Hf4Zr6Co9AuSn2Bi8 (space group P-4, #81), temperature: 900, bands: hse06, carriers: electrons, doping: 19 by phonons at Γ and the response to a field (r2SCAN) → static dielectric constant used in AMSET 27.9, polar phonon effective energy ħω_eff 31 meV
BaPb3Te4 (space group R-3m, #166), temperature: 600, bands: hse06, carriers: holes, doping: 19 by phonons at Γ and the response to a field (r2SCAN+rVV10) → static dielectric constant used in AMSET 85.9, polar phonon effective energy ħω_eff 14 meV
SrP2 (space group P21/c, #14) by phonons at Γ and the response to a field (r2SCAN) → static dielectric constant used in AMSET 15.3, polar phonon effective energy ħω_eff 22 meV
CaBiO3 (space group R3, #146) by phonons at Γ and the response to a field (r2SCAN) → static dielectric constant used in AMSET 21.8, polar phonon effective energy ħω_eff 55 meV
CaCd2S3 (space group Imm2, #44) by phonons at Γ and the response to a field (r2SCAN+rVV10) → static dielectric constant used in AMSET 7.7, polar phonon effective energy ħω_eff 38 meV
GaAl2Sb3 (space group Cc, #9) by phonons at Γ and the response to a field (r2SCAN+rVV10) → static dielectric constant used in AMSET 12.7, polar phonon effective energy ħω_eff 34 meV